## BaRh2SnP (I4mm)
DFT (r2SCAN) results
mean Ba Bader volume: 27.4 Å³
mean Rh Bader volume: 19.0 Å³
mean Sn Bader volume: 28.6 Å³
mean P Bader volume: 19.5 Å³

## Cu₃InTe₄ (P4̄m2)
r²SCAN+rVV10 results
dip position in the reflection spectrum: 460 nm
reflectance at the dip: 19 %

## C₂₆H₁₂Cl₄GaS₁₄ (P2₁/m)
TM results
remark: doubtful: the average over energy may be far from the value at the Fermi level itself, and can even change the other way
electronic DOS in a window of about ±0.4 eV centered on the Fermi energy: 0.055 states/eV per atom

## LaAu₈Zn₄ (I4/mmm)
DFT (r2SCAN) results
ħω_p (intraband, unscreened): 5.51 eV
lowest bare plasma energy over all polarisations: 5.34 eV
plasmonic figure of merit −ε′/ε″ at 633 nm: 1.3
fraction of incident sunlight absorbed by an opaque specimen: 27 %
fraction of daylight transmitted by a 10-nm-thick film: 31 %
hyperbolic bandwidth: 0.00 eV